First-principles data

- KH2PO4 (P2/c): DFT-r2SCAN potassium 3p occupation number per atom 6.0, K 3p-band center vs. VBM (occupied states) -10.89 eV, hydrogen 1s occupation number per atom 0.4, H 1s-band center vs. VBM (occupied states) -7.67 eV, phosphorus 3p occupation number per atom 1.1, P 3p-band center vs. VBM (occupied states) -5.05 eV
- potassium sodium neptunium selenide K3NaNp3Se8 (R-3m): r2SCAN+rVV10 potassium 3p occupation number per atom 6.0, K 3p-band center vs. VBM (occupied states) -13.59 eV, neptunium 6d occupation number per atom 2.3, neptunium 5f occupation number per atom 3.9, Np 5f-band center vs. VBM (occupied states) -0.92 eV, selenium 4p occupation number per atom 4.6
- palladium indium boride Pd6In2B (P4/mmm): DFT-r2SCAN boron 2p occupation number per atom 2.3, DOS-weighted average of E − EF over occupied B 2p states -5.59 eV
- lutetium yttrium nitride LuYN2 (R-3m): DFT-r2SCAN nitrogen 2p occupation number per atom 4.2, N 2p-band center vs. VBM (occupied states) -2.14 eV